First-principles data

Li3MnV(PO4)3 (space group P-1, No. 2) | r²SCAN+U | per-atom electron population of the occupied Mn(3d) states 5.2 | centre of gravity of the occupied Mn 3d states with respect to the top of the valence band -2.02 eV | per-atom electron population of the occupied V(3d) states 2.9 | centre of gravity of the occupied V 3d states with respect to the top of the valence band -3.94 eV | per-atom electron population of the occupied P(3p) states 1.0 | centre of gravity of the occupied P 3p states with respect to the top of the valence band -6.30 eV
ordered Sn0.25Ge0.25Si0.5 (space group I-42d, No. 122), free holes | r²SCAN + SOC (remark: The undoped crystal's own electrons and holes change the coefficient by 10 μV/K or more up to 10¹⁹ per cm³ at 900 K, and the second set's often at heavier doping and lower temperature too. Those values hang on the gap, and on giving electrons and holes the same relaxation time. r2SCAN usually makes a gap too narrow. HSE06 gives these bands a gap of 0.97 eV) | Seebeck coefficient (1e+18 cm⁻³ doping, 900 K) 181 μV/K | Seebeck coefficient (1e+19 cm⁻³ doping, 900 K) 390 μV/K | Seebeck coefficient (1e+20 cm⁻³ doping, 900 K) 222 μV/K | Seebeck coefficient (1e+21 cm⁻³ doping, 900 K) 87 μV/K
ordered ZnTe0.5Se0.5 (space group P-4m2, No. 115), 300 K | r²SCAN+rVV10 | median mean free path of heat carriers 140 nm | median group velocity of heat-carrying phonons 2.1 km s⁻¹ | median heat-carrier lifetime 66 ps
Rb3MoH7 (space group Fmm2, No. 42) | DFT (r2SCAN) | E_hull 33 meV/atom | energy of cohesion 2.41 eV atom⁻¹ | calculated density 3.24 g/cc
ZnMnCrS4 (space group Imma, No. 74), 300 K | DFT (r2SCAN) | third- to second-order force ratio F_3/F_2 in percent at classical thermal displacements 18 | percent 4-phonon contribution to τ⁻¹ of heat-carrying phonons 5 | percentage of lattice thermal conductivity from wave-like tunnelling 3
Cs5RbAu2O (space group I4mm, No. 107) | DFT (r2SCAN) | density of states at the Fermi level with spin-orbit coupling 0.76 per eV per atom
Rb2LiPS4 (space group Fddd, No. 70) | hybrid DFT (HSE06) | computed E_g 3.84 eV
CrSnF7 (space group C2221, No. 20) | r²SCAN+U+rVV10 | V/N 12.0 A^3/atom
Sc4Ru (space group I4/m, No. 87) | DFT-PBEsol | ΔH_f -0.27 eV atom⁻¹
CaPd6Sn4 (space group R-3m) | Meep, on r²SCAN+rVV10 | ER of the wire-grid polarizer (WGP) at 365 nm 20.5 dB | transmission of the wire grid at 365 nm 64 %
junction between In0.875Ga0.125P0.6875Sb0.3125 and In0.5625Ga0.4375As0.75Sb0.25, coherently strained to (001)-oriented GaSb | HSE06 + SOC | VBM of In0.875Ga0.125P0.6875Sb0.3125 relative to In0.5625Ga0.4375As0.75Sb0.25 -0.068 eV | computed band gap of In0.5625Ga0.4375As0.75Sb0.25 0.178 eV
InTi4Se8 (space group F-43m) | DFT (r2SCAN) | calculated density 5.13 g/cc
Mg4Ag5Au (space group C2/m) | DFT (r2SCAN) (remark: metallic, and in good metals electrons carry most of the heat) | ratio of bulk to shear moduli (K/G) 3.11 | longitudinal wave velocity 3.83 km s⁻¹ | transverse wave speed c_T 1.82 km s⁻¹ | Debye-averaged speed of sound 2.04 km s⁻¹ | characteristic Debye temperature Θ 233 K | minimal lattice thermal conductivity (k_min) 0.61 W/m·K
CoNi3Rh3 (space group P63/m, No. 176) | DFT (r2SCAN) | DOS at E_F 0.92 per eV per atom
SiC3 (space group C2/m, No. 12) | DFT (r2SCAN) | V/N 16.6 A^3/atom
Ca2Au2Cu3 (space group C2/m, No. 12) | DFT (r2SCAN) | calculated density 8.362 g/cc | average distance from each atom to its closest neighbor 2.671 angstrom | unit cell dimension a 10.04 angstrom | b-axis lattice constant 4.397 angstrom | unit-cell parameter c 6.430 angstrom | β angle of the conventional unit cell 111.6 °
Zr2TaMoC4 (space group P1, No. 1) | DFT (r2SCAN) | density of states within about 0.4 eV of the Fermi energy 0.354 states/eV per atom
CdGeS (space group Pmn21, No. 31) | r²SCAN+rVV10 | net magnetic moment μ 0.00 μB/atom
Sn0.381Ge0.619O2 (space group P42/mnm, No. 136), random substitutional alloy | hybrid DFT (HSE06) | computed band gap in the presence of spin-orbit coupling 3.14 eV | computed band gap bowing parameter 1.10 eV
SrCaU2O8 (space group R-3m) | DFT (r2SCAN) | effective mass of electrons 4.10 m_e
Ti4CuAgAl6 (space group C2/m, No. 12) | DFT (r2SCAN) | V/N 15.6 A^3/atom
K4ZnAsP (space group R3m, No. 160) | revTPSS | mixing energy relative to K4ZnP2 and K4ZnAs2 in the R-3m structure 0.703 meV/atom
ordered Cs0.5Rb0.5GaH4 (space group R-3m, No. 166) | DFT (r2SCAN) | electron density-of-states effective mass 1.4 m_e | effective density of states for electrons at room temperature 4e+19 cm^-3 | energy separation to the next conduction band 1.05 eV | m_h 3.4 m_e | m_h* (DOS) 4.8 m_e | effective DOS N_v (T = 300 K) 2.6e+20 cm^-3
Lu2Si2O7 (space group C2/m, No. 12), N replacing O (N_O), 2c site (0, 0, 0.5), most favorable growth conditions for this defect | r²SCAN with HSE06 band edges | defect formation enthalpy with the Fermi energy at midgap 1.82 eV